Simulation summary

compound; symmetry; system; theory; remark; result
Mg4TiN4; P-1, triclinic; C substitutional on N, on the 2i (0.49, 0.81, 0.89) site; r2SCAN with HSE06 band edges; -; "unpaired electrons (charge +1) 2; unpaired electrons (charge 0) 1; unpaired electrons (charge -1) 0.00"
CrFe6Ge; P4/mmm; -; r²SCAN; -; "plasma frequency 4.15 eV; rms Fermi velocity 2.93 ×10⁵ m/s; resistivity times mean free path 10.7 ×10⁻¹⁶ Ω m²; lowest plasma frequency 3.32 eV; highest plasma frequency 4.50 eV; resistivity times mean free path along best axis 9.54 ×10⁻¹⁶ Ω m²"
P-4m2 Ga2AsP(100) [zincblende (110)] on P-4m2 AlInP2(112) [zincblende (110)], fit 3; -; -; r2SCAN+rVV10 with dielectric-dependent hybrid r2SCAN band edges; not checked against measurements; "valence offset (film less substrate) 0.52 eV; conduction offset (film less substrate) -0.01 eV"
Li3NdHo2Te6; C2/m, monoclinic; -; r2SCAN+rVV10 shifted to the HSE06 gap; -; "refractive index at 589 nm (perpendicular to the ab plane) 3.00; refractive index at 589 nm (along b) 3.26; refractive index at 589 nm (along a) 3.26"
Ti4CuSnC2; P-6m2, hexagonal; -; r²SCAN; -; "field gradient Vzz (C) 0.18 ×10²¹ V/m²; field gradient's asymmetry (C) 0.00"
TaNb3N4; P2_1/m, monoclinic; under 6 GPa pressure; r²SCAN; doubtful: the cell's symmetry or starting geometry may have kept it from a lower structure; density of states within about 0.4 eV of the Fermi level 0.347 states/eV per atom
Ca3Zn2P4; C2/m, monoclinic; for T = 600 K; r²SCAN; -; "lattice thermal conductivity 2.0 W/(m K); isotopically pure lattice thermal conductivity 2.0 W/(m K); lattice thermal conductivity in 100 nm grains 1.6 W/(m K); lattice thermal diffusivity 0.98 mm²/s; isochoric heat capacity 2.00 MJ/(m³ K); heat capacity weighted anharmonic linewidth percent of frequency 4.4"
Sr3W2O9; C2/c, monoclinic; (001) face, terminated by Sr over 3 O; r²SCAN; -; outer atoms move out from slab middle (Sr) -0.34 Å
Ge3As2Se6; R-3m, rhombohedral; mobile electrons; HSE06 + spin-orbit coupling; -; "Seebeck coefficient at 900 K (doping 1e+19 per cm³) -244 μV/K; Seebeck coefficient at 900 K (doping 1e+20 per cm³) -239 μV/K"
cubic AlP(110)/tetragonal CuGaS2(101), fit 2; -; -; r2SCAN+rVV10 with HSE06 band edges; -; "valence offset (film less substrate) -0.401 eV; conduction offset (film less substrate) -0.320 eV"
ZrFe2Si2; I4/mmm, tetragonal; -; r²SCAN; -; resistivity times mean free path along worst axis 33.0 ×10⁻¹⁶ Ω m²
TlBi3F10; Fm-3m, cubic; -; r²SCAN; -; isochoric specific heat at 298 K 0.315 J/(g K)